DFT results

La4Ni3Sn8 (Pmm2, #25) | r²SCAN+rVV10 | unit cell volume (Z = 1): 367.8 Å³
Sr2CrRuO6 (R-3) | r2SCAN | unit cell volume (hexagonal axes, 30 atoms): 351.3 Å³
MnV2O5 (Cmcm) | r²SCAN+U+rVV10 | unit cell volume (Z = 4): 362.9 Å³ | volume per atom: 11.34 Å³
Na3TmHg2Pb2 (P4/mmm, #123) | r2SCAN | unit cell volume: 209.5 Å³ | number of atoms in the cell: 8
SbBr3 (P63, #173) | PBEsol | unit cell volume: 272.0 Å³ | number of formula units Z: 2 | volume per atom: 34.00 Å³
Co6Ag (C2/m, #12) | r2SCAN | unit cell volume (Z = 2): 165.2 Å³ | volume per atom: 11.80 Å³
MgO (Pm-3n) | LDA | unit cell volume: 168.7 Å³ | number of atoms in the cell: 12
SnGe (F-43m) | HSE06 | unit cell volume: 230.2 Å³ | number of formula units Z: 4 | volume per atom: 28.77 Å³
Rb2AgBi (P63/mmc, #194) | r²SCAN+rVV10 | unit cell volume (Z = 2): 295.0 Å³
Sn2Si3 (Cm, #8) | GFN1-xTB (tight binding) | unit cell volume (20 atoms): 491.6 Å³
FeRh2In (Fm-3m) | MACE-MPA-0 (machine-learned potential) | unit cell volume: 246.1 Å³ | number of atoms in the cell: 16 | volume per atom: 15.38 Å³
NbVW2 (C2/m, #12) | PBEsol | unit cell volume: 496.8 Å³ | number of atoms in the cell: 32
AuSc3O6 (Pbca, #61) | r2SCAN | unit cell volume: 991.2 Å³ | number of atoms in the cell: 80
NaBiF6 (R-3, #148) | r²SCAN+rVV10 | unit cell volume (hexagonal axes): 353.0 Å³ | number of atoms in the cell: 24 | volume per atom: 14.71 Å³
Al3GaS2Se4 (Cm, #8) | r2SCAN | unit cell volume: 548.7 Å³ | number of formula units Z: 2
KSrNpCl6 (P-31c) | r²SCAN+U | unit cell volume (18 atoms): 617.8 Å³